First-principles data

Formula, Symmetry, System, Functional, Remark, Result
TiV5Sn2, No. 115, -, r2SCAN, -, ΔEf -0.17 eV/atom
BaAgZnBi2, I-4m2, -, r²SCAN+rVV10, -, bismuth 6s occupation number per atom 1.9; centroid of the occupied Bi 6s PDOS (EF = 0) -11.06 eV; bismuth 6p occupation number per atom 4.3; centroid of the occupied Bi 6p PDOS (EF = 0) -2.51 eV
KBaMnCl5, No. 15, -, r²SCAN+U+rVV10, -, ΔEf -2.18 eV/atom
arsenic(III) selenide, No. 166, holes, r²SCAN+SOC, "The undoped crystal's own electrons and holes change the coefficient by 10 μV/K or more up to 10¹⁸ per cm³ at 600 K and up to 10¹⁹ at 900 K, and the second set's often at heavier doping and lower temperature too. Those values, of which some even have their sign reversed, hang on the gap, and on giving electrons and holes the same relaxation time. r2SCAN usually makes a gap too narrow. HSE06 gives these bands a gap of 0.74 eV", thermopower at 600 K for a doping level of 1e+18 cm⁻³ 456 μV/K; thermopower at 600 K for a doping level of 1e+19 cm⁻³ 456 μV/K; thermopower at 600 K for a doping level of 1e+20 cm⁻³ 265 μV/K; thermopower at 600 K for a doping level of 1e+21 cm⁻³ 102 μV/K